Simulation summary

compound	space group	functional	result
cubic PtAuCu₆	Fm3̄m	GGA-PBE	cell volume (32 atoms) 426.3 Å³
cubic LiTaPtZn	F4̄3m	rSCAN	cell volume 231.2 Å³; number of atoms in the cell 16
triclinic CaMgSi₂O₆ (calcium magnesium metasilicate)	P1̄	r²SCAN	unit cell volume (Z = 3) 353.7 Å³
CuIn3P2Se2	P-4m2	r2SCAN+rVV10	cell volume V (8 atoms) 198.8 Å³